Calculated properties

Calculations on Na5V3O8 in P1 with DFT (r2SCAN) yield a cell volume of 170.2 Å³, a number of atoms in the cell of 16 and a volume per atom of 10.64 Å³. Calculations on Cu3Ga in Pm-3m with DFT (PBEsol) yield a cell volume V of 48.05 Å³ and a number of formula units Z of 1.